## RhGa/c-BN(001)
DFT (r2SCAN) results
interfacial energy: 4.31 J m-2

## KMnTiCl₆ (C2/c, monoclinic)
r²SCAN+U+rVV10 results
theoretical direct gap Eg^dir: 1.70 eV